Calculated properties

1. tetragonal HgBeTe2 (I-42d): r2SCAN's bands fitted to HSE06's (with spin-orbit coupling) HSE06+SOC band gap of the bands used 1.59 eV
2. tetragonal CdAl4Sb4S (I-4), temperature: 600, bands: hse06, carriers: holes, doping: 19: r2SCAN's bands fitted to HSE06's (with spin-orbit coupling) HSE06+SOC band gap of the bands used 1.54 eV
3. SnGeO4 (Cmmm): r2SCAN's bands fitted to HSE06's (with spin-orbit coupling) HSE06+SOC band gap of the bands used 3.06 eV
4. hexagonal ScAlCO (P6_3mc): r2SCAN's bands fitted to HSE06's (with spin-orbit coupling) HSE06+SOC band gap of the bands used 2.17 eV